First-principles data

When Cu3NO4 in P-3m1 is calculated with rev-vdW-DF2 (remark: doubtful: the gap is so narrow that the bands may be crossed or inverted), the calculated min. direct gap is 0.586 eV.